DFT results

Q: What does r2SCAN give for ThAlGeSi [Cmcm, no. 63]?
A: The net magnetic moment μ is 0.00 μB per atom.

Q: What does r2SCAN give for Y$_3$C$_2$ [P-3m1, no. 164]?
A: The net magnetic moment μ is 0.00 μB per atom.

Task: estimate the r2SCAN+rVV10 result for PbSbO$_2$Br [Cmcm, no. 63].
Answer: net magnetic moment μ 0.00 μB per atom

Task: estimate the r2SCAN result for La$_4$N$_3$F$_3$ [Pmma, no. 51].
Answer: net magnetic moment μ 0.00 μB per atom

Q: What does r2SCAN+rVV10 give for Cs2RbHgH4F [I4/mcm]?
A: The net magnetic moment μ is 0.00 μB per atom.

Q: What does r2SCAN give for IrSnAs [Pmn21]?
A: The net magnetic moment μ is 0.00 μB per atom.

Task: estimate the r2SCAN result for RbFeCr$_2$O$_8$ [C2/m, no. 12].
Answer: net magnetic moment μ 0.00 μB per atom

Task: estimate the PBEsol result for CaMgPb$_2$ [P4/mmm, no. 123].
Answer: net magnetic moment μ 0.00 μB per atom

Q: What does r2SCAN give for Sr$_2$CaMoO$_6$ [R3, no. 146]?
A: The net magnetic moment μ is 0.00 μB per atom.

Q: What does HSE06 give for LiBaLaWO$_6$ [P2$_1$, no. 4]?
A: The net magnetic moment μ is 0.00 μB per atom.

Q: What does r2SCAN give for RbCrH$_2$O [Cmcm, no. 63]?
A: The net magnetic moment μ is 0.00 μB per atom.

Q: What does r2SCAN+U give for Ac$_2$NiVO$_6$ [C2/m, no. 12]?
A: The net magnetic moment μ is 0.30 μB per atom.

Task: estimate the r2SCAN+rVV10 result for Pa$_2$Sb$_3$Te [P4mm, no. 99] (remark: the magnetic order is undecided).
Answer: net magnetic moment μ 0.32 μB per atom

Task: estimate the r2SCANh result for LiLuMo$_2$O$_8$ [C2/m, no. 12].
Answer: net magnetic moment μ 0.00 μB per atom

Q: What does HSE06 give for NaInF$_4$ [I4$_1$/amd, no. 141]?
A: The net magnetic moment μ is 0.00 μB per atom.

Task: estimate the r2SCAN+rVV10 result for Ba$_2$GeSi [Amm2, no. 38].
Answer: net magnetic moment μ 0.00 μB per atom

Task: estimate the r2SCAN result for Sr$_2$AgZn$_2$P$_3$ [P6$_3$/mmc, no. 194].
Answer: net magnetic moment μ 0.00 μB per atom

Task: estimate the r2SCAN result for Cs2PdI3Br3 [P4/mmm].
Answer: net magnetic moment μ 0.00 μB per atom

Task: estimate the HSE06 result for RbSrAs [F-43m, no. 216].
Answer: net magnetic moment μ 0.00 μB per atom

Task: estimate the r2SCAN result for NbFeCo2 [Fm-3m].
Answer: net magnetic moment μ 1.61 μB per atom

Task: estimate the r2SCAN result for CuNbMoS$_4$ [Pmm2, no. 25].
Answer: net magnetic moment μ 0.00 μB per atom

Task: estimate the HSE06 result for chalcopyrite MgSiN2 [I-42d].
Answer: net magnetic moment μ 0.00 μB per atom

Task: estimate the r2SCAN result for Ba$_3$Mn$_2$Ni$_4$P$_6$ [I4/mmm, no. 139].
Answer: net magnetic moment μ 0.00 μB per atom

Task: estimate the r2SCAN+rVV10 result for CrSeBr [I4$_1$md, no. 109].
Answer: net magnetic moment μ 1.00 μB per atom